Calculated properties

Calculations on Ba3Ge2Si in No. 62 with r2SCAN yield a resistivity times mean free path along worst axis of 169 ×10⁻¹⁶ Ω m². With r2SCAN, we obtain for Cu2Mo3Se4 in P-1 an interband ε2 (0.5 eV) of 11, an interband ε2 (0.75 eV) of 7.9, an interband ε2 (1 eV) of 5.6, an interband ε2 (1.25 eV) of 3.6, an interband ε2 (1.5 eV) of 2.3 and an interband ε2 (2 eV) of 7.5. Calculations on the (100) surface of Heusler LuNi2Sn in Fm-3m (ending in 2 Ni over LuSn and, on the other side, ending in LuSn over 2 Ni) with r2SCAN yield a mean surface energy of 1.65 J/m² and a mean tensile surface stress averaged over directions of 1.4 N/m. Calculations on FeRuO4 in No. 109 with r²SCAN+U shifted to the HSE06 gap yield a refractive index at 589 nm (across c) of 3.92 and a refractive index at 589 nm (along c) of 3.72. With HSE06, we obtain for Al at the Hf position (Al_Hf) in Hf3O3N2 in No. 63 (Wyckoff 4c, x = 0, y = 0.19, z = 0.25) (remark: further charges may be stable) a transition level above valence band (0/-1) of 0.53 eV and a transition level below conduction band (0/-1) of 4.05 eV. Calculations on MgPd14Ga in No. 123 with r2SCAN yield a volume of 14.9 Å³/atom. With HSE12s, we obtain for Y2ScNiCu2Al3 in Amm2 a density of states within about 0.2 eV of the Fermi level of 0.590 states/eV per atom. Calculations on 6H-lead iodide with r²SCAN+rVV10 shifted to the HSE06 gap yield an onset of direct absorption at 1 per μm of 3.26 eV, a calculated onset above band gap of 0.32 eV, an onset of direct absorption at 10 per μm of 3.71 eV, a direct absorption at 589 nm of 0.00 per μm and an efficiency of an ideal solar cell 0.5 μm thick by direct absorption of 3.0 %.